Simulation summary

We ran r2SCAN meta-GGA on boron replacing silicon at the interface between Pt2Si(001) and Si(001) (1.69×10¹⁴ per cm²) (remark: the Fermi level reaches a band edge; an idealized interface; this method failed its lab check) and found that its shift of the electron barrier (doped less clean) is 0.59 eV.

We ran r2SCAN meta-GGA on interstitial H at the TiGe2(010)/Ge(001) interface (1.24×10¹⁴ per cm²) (remark: another sort of site lies lower; the Fermi level reaches a band edge; an idealized interface; this method failed its lab check) and found that its shift of the electron barrier (doped less clean) is 0.01 eV.

We ran r2SCAN meta-GGA on Te_Si substitutional impurity at the MoSi2(110)∥Si(111) interface (0.49×10¹⁴ per cm²) (remark: an idealized interface; this method failed its lab check) and found that its shift of the electron barrier (doped less clean) is -0.09 eV.

We ran r2SCAN meta-GGA on Al_Si substitutional impurity at the NiSi(212)∥Si(001) interface (0.56×10¹⁴ per cm²) (remark: a nearly equal site gives another shift; an idealized interface; this method failed its lab check) and found that its shift of the electron barrier (doped less clean) is 0.02 eV.

When N in place of Si at the interface of NiSi2(001) on Si(001) (1.69×10¹⁴ per cm²) is calculated with HSE06 hybrid DFT (remark: another sort of site lies lower; a nearly equal site gives another shift; this method puts another site lower; an idealized interface; the same calculation in r2SCAN failed its lab check), the shift of the electron barrier (doped less clean) is 0.05 eV.